First-principles data

AuAsP2O8 (C2/m) was studied in r²SCAN, where its energy above hull equals 49 meV/atom, its cohesive energy equals 4.60 eV/atom, its density equals 4.67 g/cm³ and its formation energy with spin-orbit coupling equals -1.613 eV/atom. Cs3ZnNO3I4 (Pnma) was studied in r2SCAN+rVV10, where its energy above hull equals 37 meV/atom, its cohesive energy equals 3.21 eV/atom, its density equals 4.26 g/cm³ and its formation energy with spin-orbit coupling equals -1.266 eV/atom. Within r2SCAN+U+rVV10, CsVI3 (P63/mmc) is found to have an energy above hull of 0.0 meV/atom, a density of 4.87 g/cm³ and a formation energy with spin-orbit coupling of -1.196 eV/atom. CuHo3SiS7 (P63) was studied in r²SCAN (remark: 4f levels left out), where its energy above hull equals 0.0 meV/atom and its density equals 5.67 g/cm³. Within r²SCAN, NbAcNaN3 (C2/c) is found to have an energy above hull of 7 meV/atom, a cohesive energy of 5.38 eV/atom, a density of 7.06 g/cm³ and a formation energy with spin-orbit coupling of -1.142 eV/atom. Within r2SCAN+U, Ba2Co(BO3)2 (C2/m) is found to have an energy above hull of 0.0 meV/atom and a density of 5.09 g/cm³. Na2HoYSe4 (P2/m) was studied in r2SCAN+rVV10 (remark: 4f levels left out), where its energy above hull equals 0.0 meV/atom and its density equals 5.12 g/cm³. Y5Si3N9 (Cmce) was studied in r²SCAN, where its energy above hull equals 75 meV/atom, its cohesive energy equals 6.20 eV/atom and its density equals 5.06 g/cm³.